Simulation summary

BaNi2Sn2O7 (I4/mmm), at 300 K
functional: r2SCAN+U
lattice thermal conductivity: 6.1 W/(m K)
isotopically pure lattice thermal conductivity: 6.2 W/(m K)
lattice thermal conductivity in 100 nm grains: 4.6 W/(m K)
lattice thermal diffusivity: 2.2 mm²/s
isochoric heat capacity: 2.73 MJ/(m³ K)
heat capacity weighted anharmonic linewidth percent of frequency: 2.0